Calculated properties

- Ni$_2$AgCuIn$_2$ (space group P3m1), (11-20) biaxial strain, ε = -3%: PBEsol+DMFT electronic heat capacity coefficient γ 8.082 mJ/(mol K²)
- Ni5Cu3 (space group Cmmm): PBEsol+DMFT electronic heat capacity coefficient γ 72.944 mJ/(mol K²)
- Ti4In3, (0001) film, about 12 Å thick ({0001} on the underlying hexagonal axes), with Mg for the outermost In: PBEsol+DMFT electronic heat capacity coefficient γ 35.728 mJ/(mol K²)
- Ni$_2$CuSn (space group Amm2): PBEsol+DMFT electronic heat capacity coefficient γ 7.428 mJ/(mol K²)
- Ni$_2$Pd$_2$In$_5$Bi (space group P3m1): PBEsol+DMFT electronic heat capacity coefficient γ 10.04 mJ/(mol K²)
- NbWB (001) surface (space group Cmcm), 4.7 Å thick layer: PBEsol+DMFT electronic heat capacity coefficient γ 2.829 mJ/(mol K²)
- ordered Ta$_{0.5}$Nb$_{0.5}$SiC$_2$ (space group P3m1): PBEsol+DMFT electronic heat capacity coefficient γ 3.572 mJ/(mol K²)
- MoIrAl (space group Imma): PBEsol+DMFT electronic heat capacity coefficient γ 5.091 mJ/(mol K²)
- Co$_2$AlSi$_2$ (space group P-3m1): PBEsol+DMFT electronic heat capacity coefficient γ 3.980 mJ/(mol K²)
- Mo3VS8 (space group Pmm2): PBEsol+DMFT electronic heat capacity coefficient γ 7.92 mJ/(mol K²)
- V$_4$W (space group R-3m): PBEsol+DMFT electronic heat capacity coefficient γ 21.995 mJ/(mol K²)
- ScFe$_4$Si$_2$ (001) surface (space group P4$_2$/mnm), 5.6 Å thick layer: PBEsol+DMFT electronic heat capacity coefficient γ 119.00 mJ/(mol K²)